Calculated properties

Ge3C2 [I-4m2] | rev-vdW-DF2 | cell volume: 305.7 Å³ | number of formula units Z: 4
InS [Pnnm] | DFT-LDA (remark: doubtful: it relaxed to a cell whose proportions differ from the given one's by over 8%) | unit cell volume (8 atoms): 176.6 Å³ | volume per atom: 22.08 Å³
BaPb₂As₂O₈ [P1] | DFT (PBEsol) | unit cell volume: 198.3 Å³ | number of formula units Z: 1 | volume per atom: 15.25 Å³
A15 Nb3Sn [Pm-3n] | r2SCAN meta-GGA | unit cell volume (Z = 2): 149.0 Å³